Q: What does r2SCAN meta-GGA give for the (10-110) facet of rhombohedral Zr5CN4 in R-3m, #166?
A: The adsorption energy E_ads of F at the r2SCAN level is -2.55 eV.